DFT results

Formula & Space group & Functional & Remark & Result \\
\hline
tetragonal Al2LuO6Sc & I-42m, tetragonal & DFT (r2SCAN) & - & volume of the unit cell 191.3 Å³; number of formula units Z 2 \\
hexagonal BeO6P2 & P6222, hexagonal & DFT (r2SCAN) & - & volume of the unit cell (27 atoms) 631.5 Å³ \\
trigonal Se4TaTe2Ti2 & P3m1, trigonal & r²SCAN+D3(BJ) & - & volume of the unit cell (Z = 1) 220.3 Å³ \\
monoclinic Ba2GdMoO6 & C2/m, monoclinic & r²SCAN+U & - & volume of the unit cell (Z = 2) 303.2 Å³; volume per atom 15.16 Å³ \\
monoclinic AgLaSe3Sr & C2/m, monoclinic & DFT (r2SCAN) & - & volume of the unit cell 676.3 Å³; number of atoms in the cell 24 \\
cubic Cu3Si & Fm-3m, cubic & DFT (r2SCAN) & - & volume of the unit cell 187.0 Å³; number of formula units Z 4; volume per atom 11.69 Å³ \\
tetragonal Hf2Ir & I4/mmm, tetragonal & DFT (LDA) & - & volume of the unit cell (Z = 2) 105.8 Å³; volume per atom 17.63 Å³ \\
cubic CoCu4Hf & F-43m, cubic & hybrid DFT (HSE06) & doubtful & volume of the unit cell (24 atoms) 326.2 Å³ \\
cubic Na3S4Sb & - & r²SCAN+D4 & - & volume of the unit cell 361.6 Å³; number of formula units Z 2 \\
orthorhombic NbSi2 & Cmcm, orthorhombic & SG4 & - & volume of the unit cell (12 atoms) 176.0 Å³; volume per atom 14.67 Å³ \\
trigonal MnO6PdPt & P-31c, trigonal & DFT (r2SCAN) & - & volume of the unit cell 179.6 Å³; number of formula units Z 2 \\
monoclinic CuPdPt & P2/m, monoclinic & DFT (r2SCAN) & - & volume of the unit cell 168.5 Å³; number of atoms in the cell 12 \\
LaIBr & Cmcm & r²SCAN+rVV10 & - & volume of the unit cell 401.6 Å³; number of formula units Z 4 \\
orthorhombic LuPrSe3 & Cmcm, orthorhombic & vdW-DF3-opt2 & - & volume of the unit cell 518.4 Å³; number of atoms in the cell 20 \\
Cs2GeO2Se & Pbcm & r²SCAN+rVV10 & - & volume of the unit cell (24 atoms) 648.5 Å³ \\
trigonal N6TiW5 & P3m1, trigonal & HISS+SOC & - & volume of the unit cell 138.0 Å³; number of atoms in the cell 12 \\
tetragonal BaO5Sc2Y & P4/mmm, tetragonal & DFT (PBE) & - & volume of the unit cell 128.5 Å³; number of formula units Z 1 \\
rhombohedral LiSe2V & R-3m, rhombohedral & DFT (PBEsol) & - & volume of the unit cell (hexagonal axes) 213.8 Å³; number of formula units Z 3 \\
tetragonal Ba3In8La2Sr3 & I4/mmm, tetragonal & DFT (PBEsol) & - & volume of the unit cell (32 atoms) 1058 Å³ \\
monoclinic CsNbRb2Se3Te & Cm, monoclinic & vdW-DF3-opt2 & - & volume of the unit cell (16 atoms) 608.0 Å³; volume per atom 38.00 Å³ \\
ZrNb3Si4 & Pmm2 & DFT (LDA) & - & volume of the unit cell (8 atoms) 126.1 Å³ \\
vacancy-ordered double perovskite Rb2SnBr6 & Fm-3m & hybrid DFT (HSE06) & - & volume of the unit cell (Z = 4) 1294 Å³ \\
orthorhombic GeMgO4Pb & Pmc21, orthorhombic & r²SCAN+rVV10 & - & volume of the unit cell (Z = 2) 177.2 Å³ \\
ZrAlN & P31m & DFT (PBE) & - & volume of the unit cell 123.3 Å³; number of atoms in the cell 9 \\
M'-O4TaY & - & r²SCAN+D3(BJ) & - & volume of the unit cell 145.8 Å³; number of formula units Z 2 \\
CaCoSi2O6 & C2/c & r²SCAN+U & - & volume of the unit cell (40 atoms) 445.2 Å³ \\
tetragonal Be5Ti4Zr & P4/mmm, tetragonal & DFT (r2SCAN) & - & volume of the unit cell 131.8 Å³; number of formula units Z 1; volume per atom 13.18 Å³ \\
open-framework Si (Si24) & - & DFT (PBE) & - & volume of the unit cell (24 atoms) 529.8 Å³; volume per atom 22.07 Å³ \\
monoclinic Br3IInKRb2 & Pm, monoclinic & PET-OMat-S (machine-learned potential) & - & volume of the unit cell 340.6 Å³; number of formula units Z 1 \\
hexagonal CaCu6GdLa & P6/mmm, hexagonal & PET-OMat-S (machine-learned potential) & - & volume of the unit cell (Z = 2) 356.6 Å³ \\
Zn2ScPd2 & C2/m & HSE12 & - & volume of the unit cell 160.5 Å³; number of formula units Z 2 \\
monoclinic AsCu3S3Se & Cm, monoclinic & DFT (PBEsol) & - & volume of the unit cell 299.3 Å³; number of formula units Z 2 \\